Computed values

r²SCAN run on La8CuSi2 (space group C2/m) finished: dNN(La–Cu) = 2.93 Å, dNN(La–Si) = 3.16 Å
r²SCAN+rVV10 run on RbAg2NbCl8 (space group P-1) finished: me* at 5° from the (100) plane normal = 0.81 m_e, electron m* at 17° relative to the c axis = 1.7 m_e, electron effective mass m* along a direction tilted 19° from the reciprocal axis b* = 5.8 m_e
HISS run on Be2Cd2STe3 (space group Pmm2) finished: lowest optical phonon frequency at Γ (imaginary shown as negative) = 33.08 cm⁻¹
r²SCAN run on Pd3Bi2S2 (space group C2/m) finished: elastic constant C11 = 91.6 GPa, elastic constant C12 = 49.2 GPa, elastic constant C13 = 49.8 GPa, elastic constant C22 = 79.6 GPa, elastic constant C23 = 45.5 GPa, elastic constant C33 = 83.7 GPa
HSE06 run on TlBr2F (space group C2/m) finished: calculated VBM–CBM gap = 2.55 eV
HSE06 run on C12H10Cl2N6S2Zn (space group C2/c) finished: calculated VBM–CBM gap = 2.83 eV
CHGNet 0.3.0 (machine-learned potential) run on FeAlO4 (space group P2_1/c), on the lattice of RuAlO4 finished: lowest optical phonon frequency at Γ (imaginary shown as negative) = 116.7 cm⁻¹
HISS run on TiHfCN (space group I-4m2) finished: calculated VBM–CBM gap = 0.00 eV